Simulation summary

Q: What does GGA-PBEsol give for Co7Pt [P-6m2]?
A: The unit cell volume is 88.24 Å³, the number of formula units Z is 1 and the volume per atom is 11.03 Å³.

Q: What does MACE-MPA-0 (machine-learned potential) give for TiPtSi [F-43m]?
A: The unit cell volume is 205.7 Å³ and the number of formula units Z is 4.

Q: What does r2SCAN+U give for Gd2CuTiO6 [P21/m]?
A: The unit cell volume (Z = 4) is 464.4 Å³.

Task: estimate the HSE result for CuNb3O8 [P21/c].
Answer: unit cell volume 564.0 Å³, number of formula units Z 4 and volume per atom 11.75 Å³

Task: estimate the r2SCAN+rVV10 result for CoIn2Te4 [I-42m].
Answer: unit cell volume 464.0 Å³, number of formula units Z 2 and volume per atom 33.14 Å³

Q: What does HSE give for Zr2TiCo3Cu6 [Fmmm]?
A: The unit cell volume is 624.7 Å³ and the number of atoms in the cell is 48.

Q: What does HSE give for NbW4 [I4/m]?
A: The unit cell volume is 161.4 Å³ and the number of atoms in the cell is 10.

Task: estimate the r²SCAN result for AgCu2TiS4 [I-42m].
Answer: unit cell volume 315.5 Å³ and number of formula units Z 2

Task: estimate the PET-OMAD-S (machine-learned potential) result for ScCuSn [P6_3mc].
Answer: unit cell volume 111.0 Å³ and number of formula units Z 2

Q: What does r²SCAN give for Sc10TaNb9O40 [C2]?
A: The unit cell volume is 1427 Å³ and the number of atoms in the cell is 120.

Task: estimate the OFR2 result for ZrTi6SnSi3 [R3m].
Answer: unit cell volume (hexagonal axes, 33 atoms) 544.6 Å³

Task: estimate the HSE result for Ac3UO7 [Cmcm].
Answer: unit cell volume (44 atoms) 767.8 Å³